r2SCAN, with independent particles predicts that YScSbSe (space group #160) (gap: HSE06, wavelength: 193, period: 100, width: 30, height: 150) has a thin-film refractive index (n) at λ = 193 nm of 1.80 and an extinction coefficient k of the film at 193 nm of 2.03.